Computed values

| Compound | Symmetry | Method | Cell volume (16 atoms) [Å³] |
|---|---|---|---|
| Pb2SnGeTe4 | Cm | hybrid DFT (HSE06) | 521.8 |